- SrMoF6 (C2): PBEsol cell volume V 270.1 Å³, number of atoms in the cell 16
- GaB5P6 (P3m1): PBEsol cell volume V 152.4 Å³, number of formula units Z 1
- TiMo2Ga (Fm-3m): r²SCAN cell volume V (16 atoms) 246.1 Å³
- AlN (Fm-3m): SCAN cell volume V 65.32 Å³, number of atoms in the cell 8, volume per atom 8.164 Å³